Simulation summary

formula	symmetry	theory	average atomic basin volume of titanium from Bader analysis [Å³]	average atomic basin volume of cobalt from Bader analysis [Å³]	average atomic basin volume of ruthenium from Bader analysis [Å³]	average atomic basin volume of silicon from Bader analysis [Å³]
RuCoTiSi	F-43m	r2SCAN	8.7	11.9	17.2	12.6